DFT results

According to r2SCAN, CaLa$_{2}$F$_{8}$ (space group C2/m) (T = 300 K) has a cubic-to-harmonic force ratio in percent at classical thermal displacements of 17, a four-phonon share of heat-carrying phonon scattering in per cent of 11 and a percentage contribution of tunneling to thermal conductivity of 25. At the r2SCAN level, Ba$_{2}$MgSi$_{2}$O$_{7}$ (barium magnesium disilicate) (space group C2/c) (T = 600 K) shows a cubic-to-harmonic force ratio in percent at classical thermal displacements of 21, a four-phonon share of heat-carrying phonon scattering in per cent of 13 and a percentage contribution of tunneling to thermal conductivity of 26. At the r2SCAN+U level, CaNi$_{3}$(CO$_{3}$)$_{4}$ (space group R32) (T = 300 K) shows a cubic-to-harmonic force ratio in percent at classical thermal displacements of 13. At the r2SCAN+U level, MnInO$_{3}$ (indium manganite) (space group P6$_{3}$cm) (T = 600 K) shows a cubic-to-harmonic force ratio in percent at classical thermal displacements of 23, a four-phonon share of heat-carrying phonon scattering in per cent of 17 and a percentage contribution of tunneling to thermal conductivity of 29. At the r2SCAN level, Ba$_{3}$Al$_{2}$N$_{4}$ (space group Pnna) (T = 600 K) shows a cubic-to-harmonic force ratio in percent at classical thermal displacements of 21, a four-phonon share of heat-carrying phonon scattering in per cent of 12 and a percentage contribution of tunneling to thermal conductivity of 33. At the r2SCAN level, MgIn$_{4}$SnS$_{8}$ (space group R3m) (T = 300 K) shows a cubic-to-harmonic force ratio in percent at classical thermal displacements of 22, a four-phonon share of heat-carrying phonon scattering in per cent of 9 and a percentage contribution of tunneling to thermal conductivity of 10. According to r2SCAN, MgSnTeO6 (space group P-31c) (at 600 K) has a cubic-to-harmonic force ratio in percent at classical thermal displacements of 18, a four-phonon share of heat-carrying phonon scattering in per cent of 9 and a percentage contribution of tunneling to thermal conductivity of 11. According to r2SCAN+rVV10, BaMg2Se3 (space group Immm) (at 600 K) has a cubic-to-harmonic force ratio in percent at classical thermal displacements of 29, a four-phonon share of heat-carrying phonon scattering in per cent of 23 and a percentage contribution of tunneling to thermal conductivity of 17. According to r2SCAN+U, NiCr2GeO6 (space group R3) (at 300 K) has a cubic-to-harmonic force ratio in percent at classical thermal displacements of 13, a four-phonon share of heat-carrying phonon scattering in per cent of 2 and a percentage contribution of tunneling to thermal conductivity of 1. According to r2SCAN+rVV10, AlGeS (space group R$\bar{3}$m) (T = 600 K) has a cubic-to-harmonic force ratio in percent at classical thermal displacements of 23, a four-phonon share of heat-carrying phonon scattering in per cent of 15 and a percentage contribution of tunneling to thermal conductivity of 1. According to r2SCAN+rVV10, ScPS$_{4}$ (scandium thiophosphate) (space group P$\bar{1}$) (T = 600 K) has a cubic-to-harmonic force ratio in percent at classical thermal displacements of 23, a four-phonon share of heat-carrying phonon scattering in per cent of 12 and a percentage contribution of tunneling to thermal conductivity of 14. According to r2SCAN+U+rVV10, MoO(PO$_{4}$) (space group P4/n) (T = 600 K) has a cubic-to-harmonic force ratio in percent at classical thermal displacements of 18, a four-phonon share of heat-carrying phonon scattering in per cent of 13 and a percentage contribution of tunneling to thermal conductivity of 7. According to r2SCAN, MoNi$_{4}$ (space group I4/m) (T = 600 K) has a cubic-to-harmonic force ratio in percent at classical thermal displacements of 21, a four-phonon share of heat-carrying phonon scattering in per cent of 20 and a percentage contribution of tunneling to thermal conductivity of 4. According to r2SCAN, FeAl3 (space group P42/mnm) (at 600 K) has a cubic-to-harmonic force ratio in percent at classical thermal displacements of 18, a four-phonon share of heat-carrying phonon scattering in per cent of 9 and a percentage contribution of tunneling to thermal conductivity of 12. At the r2SCAN+rVV10 level, Ba$_{3}$YScS$_{6}$ (space group R$\bar{3}$c) (T = 300 K) shows a cubic-to-harmonic force ratio in percent at classical thermal displacements of 16, a four-phonon share of heat-carrying phonon scattering in per cent of 4 and a percentage contribution of tunneling to thermal conductivity of 10. At the r2SCAN+U level, Sr$_{3}$Mn$_{2}$FeO$_{9}$ (space group P$\bar{3}$m1) (T = 600 K) shows a cubic-to-harmonic force ratio in percent at classical thermal displacements of 25, a four-phonon share of heat-carrying phonon scattering in per cent of 17 and a percentage contribution of tunneling to thermal conductivity of 26.